1. SbScSeTe2 [Cm]: rev-vdW-DF2 cell volume V (Z = 4) 596.4 Å³
2. InN8Sc6Y [C2/m]: PET-OMat-S (machine-learned potential) cell volume V (32 atoms) 388.7 Å³, volume per atom 12.15 Å³
3. Nb6SbTa5 [Immm]: r2SCAN cell volume V (24 atoms) 437.8 Å³, volume per atom 18.24 Å³
4. Ag7Al [Fm-3m]: PBEsol cell volume V (32 atoms) 526.5 Å³
5. As2NaRh4Te [P4/mmm]: r2SCAN cell volume V 142.4 Å³, number of atoms in the cell 8, volume per atom 17.80 Å³
6. GeSr2 [Fm-3m]: PBEsol cell volume V (Z = 4) 433.9 Å³
7. Cu4InLa [F-43m]: r2SCAN+D3(BJ) cell volume V 389.9 Å³, number of atoms in the cell 24
8. X2-O5Sc2Si: r2SCAN cell volume V 754.5 Å³, number of atoms in the cell 64
9. spinel Cr2S4Zn [Fd-3m]: r2SCAN+rVV10 cell volume V (Z = 8) 990.1 Å³
10. MgSe6Zn5 [Pmm2]: PBEsol cell volume V 275.5 Å³, number of atoms in the cell 12
11. BaCl2F2Hg [R-3m]: PBE+D4 cell volume V (hexagonal axes, Z = 3) 470.5 Å³, volume per atom 26.14 Å³
12. Cd2S3SeZn2 [P3m1]: PBEsol cell volume V 181.9 Å³, number of formula units Z 1
13. BiLi2NbO6 [R-3]: r2SCAN+rVV10 cell volume V (hexagonal axes, Z = 3) 332.1 Å³
14. Ba2O6SnTi [Fm-3m]: PBE cell volume V (Z = 4) 550.9 Å³
15. Cd2HgTe3 [Cmc21]: r2SCAN cell volume V 848.6 Å³, number of atoms in the cell 24, volume per atom 35.36 Å³
16. AcICl3 [P21]: r2SCAN+rVV10 cell volume V (Z = 4) 641.8 Å³
17. C3Hf5Sn2 [R-3m]: r2SCAN cell volume V (hexagonal axes, Z = 3) 490.5 Å³
18. Hf2S3TaTe3 [Cm]: rVV10 cell volume V (Z = 2) 476.6 Å³
19. Ag2CaP2Sr [P-3m1]: AM05 cell volume V 128.4 Å³, number of formula units Z 1
20. AgAlLi2 [F-43m]: PET-OMat-S (machine-learned potential) cell volume V 250.8 Å³, number of formula units Z 4
21. B4Mg [Pnma]: revTPSS cell volume V 176.6 Å³, number of atoms in the cell 20
22. C2GeN4 [Pn-3m]: PBEsol cell volume V (Z = 2) 328.7 Å³
23. Au2SnY2 [P4/mbm]: r2SCAN cell volume V 234.4 Å³, number of formula units Z 2, volume per atom 23.44 Å³
24. tetragonal Mn2Sb [P4/nmm]: PBE cell volume V (6 atoms) 98.40 Å³
25. NO2Ta2 [P3]: r2SCAN cell volume V 516.6 Å³, number of atoms in the cell 45
26. WC-type NbN [P-6m2]: OFR2 cell volume V 21.52 Å³, number of atoms in the cell 2
27. Al2As3In [Imm2]: GFN1-xTB (tight binding) cell volume V 273.8 Å³, number of formula units Z 2
28. Sr2La4Mg2RuO12 [P4/nmm]: r2SCAN cell volume V (Z = 2) 570.8 Å³, volume per atom 13.59 Å³
29. O4TaY [Cmmm]: WC cell volume V (Z = 2) 157.5 Å³
30. Cu3O4Ru [P-1]: r2SCAN cell volume V 182.1 Å³, number of formula units Z 2
31. MoO6Te [I4/m]: PET-MAD-S 1.6 (machine-learned potential) cell volume V 208.5 Å³, number of atoms in the cell 16
32. InPd6Y2 [P-3m1]: MACE-MPA-0 (machine-learned potential) cell volume V 173.1 Å³, number of formula units Z 1, volume per atom 19.23 Å³